compound; space group; method; result
TiW2O7; Imm2; r2SCAN+U+rVV10; net magnetic moment 1.81 μB per formula unit
CsTaB2O6; Pmn2_1; r2SCAN; magnetic moment per formula unit 0.00 μB